When AgVMoS₄ (space group Pmma) is calculated with r2SCAN+rVV10, the ρ_calc is 4.83 g/cm^3 and the cohesive energy (E_coh) is 4.63 eV/atom.